Calculated properties

r²SCAN predicts that Cs2Cu3AcF12 (space group R-3m) has a magnetization of 0.16 T and a spin polarization at EF of -100 %.

r2SCAN and r2SCAN+rVV10 gives the barium calcium magnesium arsenide BaCaMgAs2 (space group No. 36) (remark: signs depend on the cell's orientation) a r33^ion of 1.60 pm/V, a r23^ion of -0.87 pm/V, a r42^ion of -0.85 pm/V, a r13^ion of -1.01 pm/V and a r51^ion of -0.25 pm/V.

r2SCAN+rVV10 and r2SCAN gives the lead oxide PbO (space group No. 39) an electron Fröhlich parameter αe of 1.58, an electron polaron binding energy of 58 meV, an e⁻ polaron eff. mass of 0.41 m_e, an αh of 3.68, a polaron binding energy Ep (holes) of 144 meV and a polaron mass for holes of 4.3 m_e.

r²SCAN gives YCuSbO (space group P4/nmm) a mean Bader basin volume V_Bader of Y of 14.1 Å^3, a mean Bader basin volume V_Bader of Cu of 14.5 Å^3, a mean Bader basin volume V_Bader of Sb of 32.8 Å^3 and a mean Bader basin volume V_Bader of O of 13.2 Å^3.

r2SCAN0 predicts that Ga3P2As (space group No. 156) (biaxial ε∥ = -3%, (0001) plane) has a calculated minimum direct band gap of 3.251 eV.

r2SCAN + spin-orbit coupling predicts that holes in lanthanum gold oxide LaAuO (space group No. 129) (remark: The undoped crystal's own electrons and holes change the coefficient by 10 μV/K or more up to 10¹⁹ per cm³ at 600 K and up to 10²⁰ at 900 K, and the second set's often at heavier doping and lower temperature too. Those values, of which some even have their sign reversed, hang on the gap, and on giving electrons and holes the same relaxation time. r2SCAN usually makes a gap too narrow. HSE06 gives these bands a gap of 0.34 eV) has a thermopower at 600 K for a doping level of 1e+18 cm⁻³ of -57 μV/K, a thermopower at 600 K for a doping level of 1e+19 cm⁻³ of 362 μV/K, a thermopower at 600 K for a doping level of 1e+20 cm⁻³ of 232 μV/K and a thermopower at 600 K for a doping level of 1e+21 cm⁻³ of 125 μV/K.

r²SCAN gives intermetallic Hf4Pd15In (space group No. 123) a density of states at the Fermi level with spin-orbit coupling of 0.09 per eV per atom.

r²SCAN predicts that intermetallic Na2CdPb (space group No. 216) has a bare intraband plasma frequency ħω_p of 2.51 eV, a lowest plasmon energy ħω_pl of 9.16 eV, a solar absorptance of an opaque sample of 44 %, a visible light transmittance of a 10 nm film of 10 % and a mean imaginary part of the interband dielectric function from 800 to 2500 nm of 22.